Simulation summary

At the r2SCAN level, Ni15Zn4Al [P4/mmm] shows a total magnetic moment per formula unit of 6.77 μB.
At the PBE+U level, Cu$_3$GaMn$_3$O$_8$ [C2/m] (remark: another spin order may be lower) shows a total magnetic moment per formula unit of 2.83 μB.
At the r²SCAN+rVV10 level, Ba$_3$O$_7$Re$_2$ [I4/mmm] shows a total magnetic moment per formula unit of 0.00 μB.
According to r2SCAN, As$_7$O$_{32}$SbSc$_8$ [I$\bar{4}$2m] has a total magnetic moment per formula unit of 0.00 μB.
At the r2SCAN level, PtS$_6$Ta$_2$ [C2/m] shows a total magnetic moment per formula unit of 0.00 μB.
According to PBE, Ca$_2$NaO$_6$Os [Fm$\bar{3}$m] (remark: another spin order may be lower) has a total magnetic moment per formula unit of 0.51 μB.
At the r2SCAN level, B1 Cu3 Se4 [I-42m, tetragonal] shows a total magnetic moment per formula unit of 0.00 μB.
According to r2SCAN, Mg$_2$Mn$_3$S$_8$V [C2/m] has a total magnetic moment per formula unit of 6.00 μB.
According to PBEsol, CuTiCrS4 [Imma] (remark: other calculations of this phase find no net moment) has a total magnetic moment per formula unit of 2.90 μB.
According to r²SCAN+rVV10, KPH2Se2 [C2/c] has a total magnetic moment per formula unit of 0.00 μB.
According to r2SCAN, BaNp$_2$PdS$_4$ [Cmcm] has a total magnetic moment per formula unit of 0.00 μB.
According to r2SCAN, In$_{31}$MnP$_{32}$ [P$\bar{4}$3m] (remark: the magnetic order is undecided) has a total magnetic moment per formula unit of 4.01 μB.
According to HSE06, BeCuF$_4$ [P2$_1$/c] (remark: other calculations of this phase find no net moment) has a total magnetic moment per formula unit of 1.00 μB.
At the r²SCAN-L level, F$_6$MnPt [R$\bar{3}$] shows a total magnetic moment per formula unit of 0.00 μB.
At the r²SCAN+rVV10 level, HoBi [Fm-3m] (remark: 4f moments left out) shows a total magnetic moment per formula unit of 0.00 μB.
At the r²SCAN+rVV10 level, AcSCl [Pnma] shows a total magnetic moment per formula unit of 0.00 μB.